DFT results

1. Sr3PbNiO6 (R-3c), 600 K: r2SCAN+U Λ_median of heat-carrying phonons 15 nm, median heat-carrier speed 2.8 km s⁻¹, median lifetime of heat-carrying phonons 4.6 ps
2. ZnGaSnSb3 (Imm2), 600 K: r2SCAN+rVV10 Λ_median of heat-carrying phonons 64 nm, median heat-carrier speed 2.0 km s⁻¹, median lifetime of heat-carrying phonons 33 ps
3. MgNiGeO4 (Imma), 600 K: r2SCAN+U Λ_median of heat-carrying phonons 55 nm, median heat-carrier speed 4.2 km s⁻¹, median lifetime of heat-carrying phonons 12 ps
4. W2SeS3 (Pm), at 300 K: r2SCAN+rVV10 Λ_median of heat-carrying phonons 220 nm, median heat-carrier speed 3.0 km s⁻¹, median lifetime of heat-carrying phonons 56 ps
5. NaTlAc2Te4 (P2/m), 300 K: r2SCAN+rVV10 Λ_median of heat-carrying phonons 15 nm, median heat-carrier speed 1.2 km s⁻¹, median lifetime of heat-carrying phonons 12 ps
6. BaYAgS3 (Cmcm), 600 K: r2SCAN meta-GGA Λ_median of heat-carrying phonons 6.4 nm, median heat-carrier speed 2.2 km s⁻¹, median lifetime of heat-carrying phonons 3.6 ps
7. Ba4HfS6 (R-3c), 600 K: r2SCAN+rVV10 Λ_median of heat-carrying phonons 17 nm, median heat-carrier speed 2.2 km s⁻¹, median lifetime of heat-carrying phonons 6.1 ps
8. Sr2Pd3O8 (C2/m), 300 K: r2SCAN meta-GGA Λ_median of heat-carrying phonons 75 nm, median heat-carrier speed 2.8 km s⁻¹, median lifetime of heat-carrying phonons 22 ps
9. YBiS3 (P2_1/m), 300 K: r2SCAN+rVV10 Λ_median of heat-carrying phonons 50 nm, median heat-carrier speed 1.9 km s⁻¹, median lifetime of heat-carrying phonons 24 ps
10. Al4GeS7 (Pmn2_1), 300 K: r2SCAN meta-GGA Λ_median of heat-carrying phonons 1.5 nm, median heat-carrier speed 1.4 km s⁻¹, median lifetime of heat-carrying phonons 1.1 ps
11. zincblende beryllium polonide, 600 K: r2SCAN meta-GGA Λ_median of heat-carrying phonons 61 nm, median heat-carrier speed 1.8 km s⁻¹, median lifetime of heat-carrying phonons 35 ps
12. ZnRh2O4 (Fd-3m), at 300 K: r2SCAN meta-GGA Λ_median of heat-carrying phonons 180 nm, median heat-carrier speed 3.2 km s⁻¹, median lifetime of heat-carrying phonons 45 ps
13. BiSiTe3 (R-3), 600 K: r2SCAN+rVV10 Λ_median of heat-carrying phonons 25 nm, median heat-carrier speed 1.4 km s⁻¹, median lifetime of heat-carrying phonons 14 ps
14. ordered Hf0.5Ti0.5S2 (P2/m), 300 K: r2SCAN+rVV10 Λ_median of heat-carrying phonons 37 nm, median heat-carrier speed 2.5 km s⁻¹, median lifetime of heat-carrying phonons 12 ps
15. vanadium dioxide fluoride (Pnma), 300 K: r2SCAN+rVV10 Λ_median of heat-carrying phonons 9.0 nm, median heat-carrier speed 2.9 km s⁻¹, median lifetime of heat-carrying phonons 3.1 ps
16. argutite (germanium(IV) oxide), 300 K: r2SCAN meta-GGA Λ_median of heat-carrying phonons 62 nm, median heat-carrier speed 4.9 km s⁻¹, median lifetime of heat-carrying phonons 12 ps